First-principles data

At the r2SCAN level, monoclinic BaBiO3(001) surface (space group C2/m, monoclinic) (terminated by half a layer of Bi over 2 O, from the bulk band edges) shows an E_vac − E_CBM of 3.24 eV.

According to HSE06, CaPb2UO6(10-1) surface (space group P2_1/c, monoclinic) (terminated by O over O, from the bulk band edges) has an E_vac − E_CBM of 2.88 eV.

According to r²SCAN+rVV10, the (241) surface of Ca3MgTe4 (space group Cmmm) (ending in CaMgTe2 (out of Ca3MgTe4) over Ca3MgTe4, from the bulk band edges) has an E_vac − E_CBM of 3.00 eV.

According to HISS+SOC, a sheet of Mo5S3Se7 (space group Cm) (2 layers) (remark: doubtful) has an E_vac − E_CBM of 4.18 eV.

At the HSE06 level, GaAl2N3(100) surface (space group C2/m, monoclinic) (thickness t = 18.5 Å) shows an E_vac − E_CBM of 2.06 eV.

According to TM, the (010) surface of MgCd4SeTe4 (space group Cm) (9.1 Å film) has an E_vac − E_CBM of 3.75 eV.

According to HSE06, CuAlTeSe(101) surface (space group I2_12_12_1, orthorhombic) (terminated by Cu over Te, from the bulk band edges) has an E_vac − E_CBM of 3.71 eV.

At the r2SCAN level, Ba3MgGeN4(100) surface (space group Pnna, orthorhombic) (terminated by 2 Ba over 2 N and 2 N, from the bulk band edges) (remark: The ionisation energy lies outside the usual range, so it may be wrong) shows an E_vac − E_CBM of -0.46 eV.